Computed values

crystal & space group & theory & remark & CdO–BaO mixing energy (Fm-3m endmembers as reference) [meV/atom] \\
\hline
Ba1 Cd1 O2 & P4/mmm & PBE+D3 & doubtful: the cell and its end members may not have kept one structure & 206.6 \\